First-principles data

| compound | space group | system | theory | remark | result |
|---|---|---|---|---|---|
| ordered InP₀.₅As₀.₅ | R3̄m | - | PBEsol | - | elastic stiffness constant C44 23.29 GPa; Poisson's ratio (Voigt–Reuss–Hill average) 0.281; estimated Vickers hardness (empirical correlation) 4.238 GPa; longitudinal sound speed in the polycrystalline material 4.231 km/s; transverse acoustic velocity vT in polycrystalline form 2.335 km/s; elastic Debye temperature θD 258.0 K |
| OsNiRb₂O₆ | P3̄m1 | - | r²SCAN+U | - | ab-plane hole mass 11 m_e; hole mass parallel to the c-axis 4.5 m_e |
| Y₂(CO₃)₂(C₂O₄)·2H₂O | Cmcm | - | r²SCAN+rVV10 | - | E_above_hull 4 meV atom⁻¹; E_coh 5.72 eV per atom; volumetric mass density 2.54 g/cm³ |
| PdY₂As₂ | P6₃mc | - | r2SCAN | metallic, and in good metals electrons carry most of the heat | K/G 2.13; longitudinal elastic wave velocity (vl) 4.82 km/s; S-wave velocity VS 2.59 km/s; Debye velocity 2.89 km/s; Debye temperature 307 K; lower limit of lattice thermal conductivity 0.71 W/mK |
| BiZnSr₂P | P2₁/m | Al_Zn center | r²SCAN+rVV10 with HSE06 band edges | - | no. of unpaired electrons for defect charge +1 0.00; no. of unpaired electrons for defect charge 0 1 |
| IrNiO₄ | Cmmm | - | r²SCAN+U | - | worst-axis ρ0λ 98.5 ×10⁻¹⁶ Ω m² |
| Tl3Zn2SnF9 | P-3m1 | - | r2SCAN | - | energy separation between the two highest valence bands 1.43 eV |
| Li₂KBO₃ | Pnma | n-type carriers | r²SCAN + SOC | - | highest power factor normalised by the relaxation time at 300 K 3.2 ×10¹⁰ W/(m K² s); highest power factor normalised by the relaxation time at 600 K 8.9 ×10¹⁰ W/(m K² s); highest power factor normalised by the relaxation time at 900 K 16 ×10¹⁰ W/(m K² s) |
| BiAg₃Y₂Se₆ | C2/m | - | r²SCAN shifted to the HSE06 gap | - | theoretical absorption onset relative to the band gap 0.63 eV; direct absorption edge (α = 10 μm⁻¹) 2.46 eV; direct contribution to the absorption coefficient at 589 nm 0.48 per μm; η_max of an ideal 0.5 μm thick solar cell (direct transitions only) 13.8 % |
| Ni₃GeSi | P6̄m2 | (112̄0) surface plane, 7.6 Å film | vdW-DF | - | work function Φ 4.6 eV |
| Ag₂NaSeCl₈ | P2/m | - | r²SCAN+rVV10 | - | dNN(Se–Cl) 2.40 Å; dNN(Ag–Cl) 2.50 Å; dNN(Na–Cl) 2.66 Å |
| In₃P₂O₈ | I4̄3d | - | r2SCAN | - | cV(298 K) 0.423 J g⁻¹ K⁻¹ |
| TaPaK₂O₆ | P4mm | - | r2SCAN | - | energy separation between the two highest valence bands 0.16 eV |
| ordered WSe₁.₂₅Te₀.₇₅ | P3m1 | - | r²SCAN+rVV10 | without LO-TO splitting | highest Γ-point phonon frequency 301 cm⁻¹ |
| zinc-blende GaAs | F-43m | - | HSE06 with spin-orbit coupling where it matters, at 300 K | - | valence-band DOS effective mass md* from HSE06 0.60 m_e |
| RhMn₃Ti₄ | Pmmm | - | r2SCAN | - | unscreened plasma frequency 4.25 eV; r.m.s. Fermi speed 3.98 ×10⁵ m/s; ρλ 12.4 ×10⁻¹⁶ Ω m²; minimum plasma energy ħω_p 3.85 eV; ωp,max 4.64 eV; ρλ along the most favorable axis 9.85 ×10⁻¹⁶ Ω m² |
| Mo₃AlN₅ | P1̄ | - | r2SCAN | - | volumetric mass density 6.99 g/cm³; energy relative to the most stable decomposition products 36 meV atom⁻¹; E_coh 5.70 eV per atom; electronic density of states at the Fermi level N(EF) 0.07 per eV per atom |
| Fe2AsP3 | Pm | - | r2SCAN | - | Froehlich coupling parameter of the electron polaron 0.360; polaron binding energy E_pol (electron) 19 meV; electron-polaron mass m_pol 1.3 m_e; average longitudinal optical (LO) phonon energy 52 meV |
| Be₂CsF₅ | P4₁32 | - | r2SCAN | - | cesium 5p occupation number per atom 5.9; occupied Cs 5p band center relative to the valence band maximum -3.86 eV; fluorine 2p occupation number per atom 5.6; occupied F 2p band center relative to the valence band maximum -1.66 eV |
| Mn2Hg5 | P4/mbm | - | PBEsol+DMFT | - | maximum PM-phase persistent d-shell moment 3.691 μB; maximum short-time (τ = 0) d-shell moment 3.770 μB |
| CsPbBO3 | P213 | - | r2SCAN | - | single-crystal elastic constant C11 23.0 GPa; single-crystal elastic constant C12 14.5 GPa; single-crystal elastic constant C44 2.1 GPa |
| jeppeite (potassium hexatitanate) | C2/m | element: O, site: O7 | the Bethe-Salpeter equation for an X-ray absorption spectrum (on r²SCAN's bands) | at one of O's 7 sites | σ_abs at the first O K-edge XAS peak (BSE) 1.98 Mb |
| Rh₅BaAs₃ | Cmcm | - | r2SCAN | - | reflectivity for light of wavelength 450 nm 53 %; reflectivity for light of wavelength 550 nm 54 %; reflectivity for light of wavelength 633 nm 57 %; reflectivity for light of wavelength 650 nm 57 % |
| orthorhombic dicobalt phosphide | - | - | r2SCAN | - | shear modulus 87 GPa; Young's modulus E 229 GPa |